When Ca5Hg3 in I4/mcm, #140 is calculated with r2SCAN+rVV10, the density is 5.53 g/cc, the signed distance to the hull of all other phases (positive above) is 9 meV atom⁻¹, the cohesive energy (E_coh) is 2.14 eV per atom and the density of states at the Fermi level is 0.79 per eV per atom. We ran r2SCAN+rVV10 on CaAlAs in P4/nmm, #129 and found that its density is 3.17 g/cc, its cohesive energy (E_coh) is 3.76 eV per atom and its density of states at the Fermi level is 0.254 per eV per atom. We ran r2SCAN+rVV10 on a-La2O3-HfO2 (41.8 mol% La2O3, balance HfO2) (remark: a learned potential made the glass) and found that its density is 7.40 g/cc. When amorphous Si0.95Zr0.05OxNy (N/(N+O) = 0.95) is calculated with r2SCAN+rVV10 (remark: a learned potential made the glass), the density is 3.19 g/cc. As measured, SrSiO3 (hexagonal SrSiO3) has a density of 3.65 g/cm³ (single crystal). When cubic perovskite SrSiO3 is calculated with r2SCAN, the density is 5.55 g/cc, the signed distance to the hull of all other phases (positive above) is 284 meV atom⁻¹ and the cohesive energy (E_coh) is 5.96 eV per atom. When amorphous As44In18S38 is calculated with r2SCAN+rVV10 (remark: a learned potential made the glass), the density is 4.38 g/cc. When LuAu4 in C2/m, #12 is calculated with PBEsol, the density is 17.75 g/cc, the mean NN distance is 2.926 angstrom, the lattice constant a is 9.381 angstrom, the lattice constant b is 4.093 angstrom, the unit cell dimension c is 6.630 angstrom and the conventional unit cell angle β is 135.0 degrees. As measured, RuSe2 (Pa-3) has a density of 8.25 g/cm³ (pyrite) and a cohesive energy of 4.59 eV per atom (heats of formation). When cubic RuSe2 is calculated with r2SCAN+rVV10, the density is 8.16 g/cc, the signed distance to the hull of all other phases (positive above) is -204 meV atom⁻¹ and the cohesive energy (E_coh) is 4.58 eV per atom. When ScTi3V4Mo4B8C4 in Amm2, #38 is calculated with PBEsol, the density is 6.31 g/cc, the signed distance to the hull of all other phases (positive above) is 28 meV atom⁻¹ and the density of states at the Fermi level is 0.49 per eV per atom. We ran r2SCAN on Mn5Si in C2/m, #12 and found that its density is 6.12 g/cc, its signed distance to the hull of all other phases (positive above) is 71 meV atom⁻¹, its cohesive energy (E_coh) is 3.58 eV per atom and its density of states at the Fermi level is 0.76 per eV per atom. When Ti6IrGa in Pm-3, #200 is calculated with PBEsol, the density is 7.39 g/cc, the signed distance to the hull of all other phases (positive above) is 13 meV atom⁻¹ and the density of states at the Fermi level is 1.56 per eV per atom. We ran r2SCAN+U on RbYMnWO6 in P2_1, #4 and found that its density is 5.97 g/cc and its signed distance to the hull of all other phases (positive above) is 27 meV atom⁻¹. When Cd5Te4S in P3m1, #156 is calculated with r2SCAN+rVV10, the density is 5.63 g/cc, the signed distance to the hull of all other phases (positive above) is 33 meV atom⁻¹ and the cohesive energy (E_coh) is 2.51 eV per atom. When amorphous Hf0.59Sc0.17Zr0.15Si0.09O1.915 is calculated with r2SCAN+rVV10 (remark: a learned potential made the glass), the density is 7.34 g/cc. When Ca5P8 in C2/m is calculated with r2SCAN, the density is 2.54 g/cc, the signed distance to the hull of all other phases (positive above) is -43 meV atom⁻¹ and the cohesive energy (E_coh) is 3.97 eV per atom. When MoPd2Zn in I4/mmm, #139 is calculated with PBEsol, the density is 10.86 g/cc, the mean NN distance is 2.700 angstrom, the lattice constant a is 3.818 angstrom, the unit cell dimension c is 7.849 angstrom and the Mo-site bond length averaged over the 12 nearest neighbours is 2.725 angstrom. When Cu2CdSnSe2S2 in Fmm2 is calculated with r2SCAN, the density is 5.29 g/cc, the signed distance to the hull of all other phases (positive above) is 21 meV atom⁻¹ and the cohesive energy (E_coh) is 3.36 eV per atom. We ran r2SCAN+U on WO2F in C2/c, #15 and found that its density is 6.59 g/cc. We ran r2SCAN on CaCd3O4 in Cmmm, #65 and found that its density is 6.95 g/cc and its signed distance to the hull of all other phases (positive above) is 2 meV atom⁻¹. We ran r2SCAN+rVV10 on PdIn2Se4 in P2_1/c, #14 and found that its density is 5.65 g/cc, its signed distance to the hull of all other phases (positive above) is 72 meV atom⁻¹ and its cohesive energy (E_coh) is 3.45 eV per atom. When InAlBi2 in R-3m, #166 is calculated with r2SCAN+rVV10, the density is 6.57 g/cc, the signed distance to the hull of all other phases (positive above) is 104 meV atom⁻¹, the cohesive energy (E_coh) is 2.79 eV per atom and the density of states at the Fermi level is 0.05 per eV per atom. We ran r2SCAN+rVV10 on BaAl2Te4 in Cccm, #66 and found that its density is 4.72 g/cc, its signed distance to the hull of all other phases (positive above) is -68 meV atom⁻¹ and its cohesive energy (E_coh) is 3.88 eV per atom. We ran r2SCAN+rVV10 on amorphous Ge39Sb23Se10Te28 (remark: a learned potential made the glass) and found that its density is 5.547 g/cc, its Young modulus is 30.908 GPa, its mean number of nearest neighbours is 3.073, its bond length (mean) is 2.679 angstrom and its formation energy per atom is 0.052 eV per atom. We ran revTPSS on spinel MgMn2O4 in I4_1/amd, #141 and found that its density is 4.30 g/cc. When In2AsSb in Pmm2 is calculated with r2SCAN, the density is 5.571 g/cc, the mean NN distance is 2.707 angstrom, the lattice constant a is 4.480 angstrom, the lattice constant b is 13.49 angstrom, the unit cell dimension c is 6.308 angstrom and the In-site bond length averaged over the 4 nearest neighbours is 2.745 angstrom. When CoInSn2 in Immm, #71 is calculated with r2SCAN, the density is 8.00 g/cc, the signed distance to the hull of all other phases (positive above) is 17 meV atom⁻¹, the cohesive energy (E_coh) is 3.40 eV per atom and the density of states at the Fermi level is 0.38 per eV per atom. When Ti7WN8 in Fm-3m, #225 is calculated with r2SCAN, the density is 6.86 g/cc, the cohesive energy (E_coh) is 6.65 eV per atom and the density of states at the Fermi level is 0.41 per eV per atom. We ran r2SCAN on Sc2InSn3 in I4_1/amd, #141 and found that its density is 6.68 g/cc, its signed distance to the hull of all other phases (positive above) is -5 meV atom⁻¹, its cohesive energy (E_coh) is 3.86 eV per atom and its density of states at the Fermi level is 0.41 per eV per atom. We ran r2SCAN+rVV10 on K2SeI6 in I4/m and found that its density is 4.39 g/cc, its signed distance to the hull of all other phases (positive above) is 25 meV atom⁻¹ and its cohesive energy (E_coh) is 2.22 eV per atom. We ran r2SCAN on Hf5Nb3 in Pmmn and found that its density is 11.72 g/cc, its signed distance to the hull of all other phases (positive above) is 61 meV atom⁻¹, its cohesive energy (E_coh) is 6.33 eV per atom and its density of states at the Fermi level is 0.99 per eV per atom. We ran r2SCAN+rVV10 on amorphous Ti46Ta34Al20 oxide (remark: a learned potential made the glass) and found that its density is 5.282 g/cc, its Young modulus is 99.715 GPa, its average cation coordination number is 5.322, its bond length (mean) is 1.920 angstrom and its formation energy per atom is -3.154 eV per atom. We ran r2SCAN+rVV10 on Ti5O2 in C2/m, #12 and found that its density is 5.02 g/cc, its signed distance to the hull of all other phases (positive above) is 18 meV atom⁻¹, its cohesive energy (E_coh) is 6.07 eV per atom and its density of states at the Fermi level is 0.47 per eV per atom.